Simulation summary

DFT (r2SCAN) predicts that ZnS (P3m1) (T/K = 600) has a cubic forces at classical thermal displacements percent of harmonic of 29, a four phonon percent of heat carrying phonons scattering of 31 and a tunnelling percent of conductivity of 6.

r2SCAN+rVV10 predicts that Zn2Sn2Sb3As (C2) (at 300 K) has a cubic forces at classical thermal displacements percent of harmonic of 19, a four phonon percent of heat carrying phonons scattering of 12 and a tunnelling percent of conductivity of 1.

DFT (r2SCAN) predicts that Tm(SO4)(OH) (P21/c) (at 300 K) has a cubic forces at classical thermal displacements percent of harmonic of 13, a four phonon percent of heat carrying phonons scattering of 13 and a tunnelling percent of conductivity of 22.

DFT (r2SCAN) predicts that BiLaO₃ (R3c) (T/K = 300) has a cubic forces at classical thermal displacements percent of harmonic of 17, a four phonon percent of heat carrying phonons scattering of 10 and a tunnelling percent of conductivity of 15.